Simulation summary

crystal & symmetry & system & method & remark & γ_surf [J/m²] \\
\hline
Sr2MnO3F & P4/nmm & (100) surface, 7.6 Å film & MACE-MPA-0 (machine-learned potential) & not the ground state & 0.6 \\
MgZr5Ru6 & P-3m1 & (0001) surface & r2SCAN & - & 2.4 \\
ordered Ga2Al2Ge0.25Si0.75Sb2Te(012) & P222, orthorhombic & - & r²SCAN+rVV10 & - & 0.8 \\
SiN2(001) & Pa-3, cubic & slab thickness = 4.4 Å & HSE06 & - & 2.3 \\
Pt3Co4(101) & I4/mmm, tetragonal & slab thickness = 7.9 Å & MEAM (force field) & - & 2.6 \\
ordered Cd0.5Zn0.5In2SnAs4(103) & P-42m, tetragonal & - & r²SCAN+rVV10 & - & 0.8 \\
NiCo2Nb3Si3(120) & Pnma, orthorhombic & - & r2SCAN & - & 2.7 \\
PtPdS4(001) & P2_1/c, monoclinic & - & r²SCAN+rVV10 & - & 0.2 \\